Y2CrZnAs2O2 [P-4m2]
functional: r2SCAN meta-GGA
compression modulus: 85 GPa

Sc3HfN4 [Cmmm]
functional: r2SCAN meta-GGA
compression modulus: 230 GPa

As4GeNaSn3Sr [R3m, rhombohedral]
functional: r2SCAN+rVV10
compression modulus: 46 GPa

TiCrC2 [P63/mmc]
functional: GGA-PBEsol
compression modulus: 315 GPa

Mg3N2 (magnesium nitride) [P6_3/mmc, hexagonal]
functional: r2SCAN meta-GGA
compression modulus: 117 GPa

Pd4AuIn intermetallic [C2/m, monoclinic]
functional: r2SCAN+rVV10
compression modulus: 174 GPa

Ti5IrGa2 intermetallic [I4/mmm, tetragonal]
functional: r2SCAN meta-GGA
compression modulus: 150 GPa

AgF4LiO4V2 [P2/c, monoclinic]
functional: r2SCAN meta-GGA
compression modulus: 65 GPa

Sr3Ni2Zn2As4 [P-3m1]
functional: r2SCAN meta-GGA
compression modulus: 68 GPa

rutile F2Mg [P4_2/mnm, tetragonal]
functional: HSE06+D3
compression modulus: 107 GPa
experimental value: bulk modulus 99.57 GPa (rutile, polycrystal, 298 K, isothermal, ultrasonic pulse)

GaBiTe2 (gallium bismuth telluride) [R-3m, rhombohedral]
functional: GGA-PBEsol
compression modulus: 40 GPa

CaCuPtO4 (calcium copper platinum oxide) [C2/c, monoclinic]
functional: r2SCAN meta-GGA
compression modulus: 126 GPa

TiMn2GaC2 (titanium manganese gallium carbide) [P6_3/mmc, hexagonal]
functional: r2SCAN meta-GGA
compression modulus: 166 GPa

As2SeTe2 [P2_1, monoclinic]
functional: r2SCAN+rVV10
compression modulus: 20 GPa

DyCu31O48 (dysprosium copper oxide) [R3, rhombohedral]
functional: r2SCAN+U
compression modulus: 196 GPa

NaAg3HfS4 (sodium silver hafnium sulfide) [P-43m, cubic]
functional: GGA-PBEsol
compression modulus: 39 GPa